First-principles data

NdB<sub>3</sub>O<sub>6</sub>(10-1) [C2/c]/Si(110) [Fd-3m] interface, lattice match 3 by r2SCAN+rVV10 with HSE06 band edges (remark: 4f levels left out) -> VBO (film relative to the substrate) -4.22 eV, CBO (film relative to the substrate) 2.12 eV